Simulation summary

[vdW-DF2] FrCuF3 in I4/mcm, (100) surface, 9.9 Å film (remark: doubtful): electron work function = 6.54 eV
[rMS-RPBEl] RhCo2Ni in P4mm, (110) surface, 3.6 Å film: electron work function = 4.47 eV
[r2SCAN meta-GGA] Fe8Sn in R-3, (0001) surface: electron work function = 4.11 eV
[r2SCAN meta-GGA] Zr2ScN3 (001) surface in I4/mmm, no. 139: electron work function = 1.87 eV
[r2SCAN meta-GGA] ZnPdDy (10-10) surface in P-62m, no. 189, terminated by a half layer of Zn, with ZnPdDy beneath: electron work function = 3.67 eV
[DFT-LDA] chromium aluminum carbide (11-20) surface in R-3m, no. 166, thickness t = 8.4 Å: electron work function = 3.93 eV
[r2SCAN meta-GGA] D022 tantalum trialuminide (001) surface, TaAl-terminated, with 2 Al beneath: electron work function = 4.52 eV; vs observed: TaAl3 (phase not stated): work function 3 eV (1500 K, approximate)
[optB88-vdW] Al2Rh (10-10) surface in P-62m, no. 189, thickness t = 6.1 Å: electron work function = 4.78 eV
[r2SCAN meta-GGA] inverse trirutile WV2O6 (110) surface: electron work function = 5.05 eV
[r2SCAN meta-GGA] Al8W3 (401) surface in C2/m, no. 12, Al8W3-terminated, with Al8W3 beneath: electron work function = 4.32 eV
[r²SCAN+rVV10] Ge5Te6 (131) surface in C2/m, no. 12, Ge5Te6-terminated, with Ge5Te6 beneath: electron work function = 4.92 eV
[r2SCAN meta-GGA] Ga4RuSc5 (001) surface in P4/mmm, no. 123, Sc-terminated, with Ru beneath: electron work function = 3.02 eV
[r2SCAN meta-GGA] FeNbGe (010) surface in Amm2, no. 38, Fe-terminated, with Ge beneath: electron work function = 4.30 eV
[r2SCAN meta-GGA] orthorhombic Cu2GeSe3 in Imm2, (010) surface, ending in CuSe over GeSe: electron work function = 4.79 eV
[r2SCAN meta-GGA] Al3MgCa (112) surface in I-4m2, no. 119: electron work function = 3.97 eV
[r2SCAN meta-GGA] PtThSb3 (102) surface in Pbcm, no. 57: electron work function = 4.19 eV
[r2SCAN meta-GGA] W2RhIr5 in Amm2, (011) surface, ending in 2 Ir over WIr: electron work function = 5.16 eV
[r2SCAN meta-GGA] HfScTe4 in P2/m, no. 10, freestanding sheet, number of layers: 2: electron work function = 5.63 eV
[r2SCAN meta-GGA] Ni3La3Si7 (011) surface in Amm2, no. 38, terminated by a half layer of La, with Si, Ni, Si, La, Si and Ni beneath: electron work function = 3.40 eV
[r2SCAN meta-GGA] Mo2W (115) surface in Fmmm, no. 69: electron work function = 4.41 eV
[r2SCAN meta-GGA] skutterudite Co2Ge3S3 (11-20) surface, S-terminated, with Ge beneath: electron work function = 4.82 eV
[r2SCAN meta-GGA] Tb2Co2In in Cmmm, (010) surface: electron work function = 3.86 eV
[HSE06 hybrid DFT] UPt in R-3m, (11-20) surface, 7.1 Å film (remark: doubtful): electron work function = 3.54 eV
[r2SCAN meta-GGA] NbTa2B2 (100) surface in Cmmm, no. 65: electron work function = 3.62 eV